Simulation summary

monoclinic HgBiSbF$_8$ [Cm, No. 8] was studied in LDA, where its effective mass of electrons equals 1.51 m0.

triclinic Tl$_2$(HF$_2$)$_2$F [P$\bar{1}$, No. 2] was studied in r2SCAN, where its effective mass of electrons equals 2.20 m0.

C8H8Br2N2O3 [Cc] was studied in r2SCAN+rVV10, where its effective mass of electrons equals 14.00 m0.

monoclinic NaHSe [P2$_1$/m, No. 11] (applied [001]–[010] shear of +0.75%) was studied in HSE06, where its effective mass of electrons equals 0.28 m0.

Within mBJ, TlGaTe2 [Ama2] is found to have an effective mass of electrons of 0.58 m0.

Within r2SCAN+rVV10, C12H12N8NiO [P-1] is found to have an effective mass of electrons of 30.00 m0.

Within r2SCAN, monoclinic Al$_2$SiO$_5$ [Pm, No. 6] is found to have an effective mass of electrons of 0.46 m0.

Within r2SCAN, Ca3V2O8 [C2/m] is found to have an effective mass of electrons of 2.50 m0.

Within revTPSS, trigonal HfZrTi$_2$S$_8$ [P3m1, No. 156] is found to have an effective mass of electrons of 0.81 m0.

Within r2SCAN+rVV10, triclinic C$_{10}$H$_{13}$N$_3$O [P$\bar{1}$, No. 2] is found to have an effective mass of electrons of 3.10 m0.

Within r2SCAN, Sr3CrN4 [Pbca] is found to have an effective mass of electrons of 1.60 m0.

monoclinic NaAlP [C2/m, No. 12] was studied in r2SCAN, where its effective mass of electrons equals 0.44 m0.